crystal & symmetry & method & remark & total spin moment [μB per formula unit] \\
\hline
NaIrGe$_4$ & #140 & r²SCAN & - & 0.00 \\
MnCu$_4$Hg$_5$ & #123 & r²SCAN & another spin order may be lower & 4.12 \\
Fe$_2$Rh$_3$Al$_5$ & #123 & r²SCAN & - & 0.00 \\
Ca$_{13}$Nb$_3$Si$_8$O$_{36}$ & #1 & r²SCAN & the magnetic order is undecided & 1.00 \\
BaAg$_2$SiSe$_3$S & #8 & r2SCAN+rVV10 & - & 0.00 \\
CrTa$_3$N$_6$ & #206 & r²SCAN & - & 0.00 \\
MnAlSiO5 & Pnnm & r2SCAN+U & - & 0.00 \\
Si8SbAs & R3m & r2SCAN+rVV10 & - & 0.00 \\